At the r2SCAN+rVV10 level, NpCdCsSe3 (Cmcm, #63) shows an electron density of states mass of 1.0 m_e, an effective density of conduction states at 300 K of 2.5e+19 per cm³, a distance to the next conduction band of its spin of 0.09 eV, a distance to the conduction bottom of the other spin of 0.04 eV, a hole mass of 1.1 m_e and a hole density of states mass of 2.8 m_e.